Within r²SCAN shifted to the HSE06 gap, orthorhombic Cs2C3HO3N3·2H2O (Imm2, No. 44) is found to have a refractive index n along [100] at λ = 589 nm of 1.49, an index of refraction for b-polarized light (589 nm) of 1.67 and an index of refraction along c at a wavelength of 589 nm of 1.70.

Within r2SCAN, monoclinic RuGaSr2O6 (C2/m, No. 12) is found to have a ⟨μ_spin(Ru)⟩ including induced moments of 2.89 μB.

Within r2SCAN, Y2Al2C3 (R-3m) is found to have a mass density of 4.55 g cm⁻³, a decomposition energy ΔE_d (compound minus competing phases) of -10 meV atom⁻¹ and an E_coh of 5.95 eV per atom.

monoclinic C14H14N8NiO2 (P21/c, No. 14) was studied in r²SCAN+rVV10, where its ratio of bulk modulus to shear modulus equals 1.89, its v_l equals 4.00 km/s, its shear sound velocity equals 2.22 km/s, its Debye-averaged speed of sound equals 2.48 km/s, its Debye temperature θ_D equals 349 K and its minimal lattice thermal conductivity (k_min) equals 1.1 W m⁻¹ K⁻¹.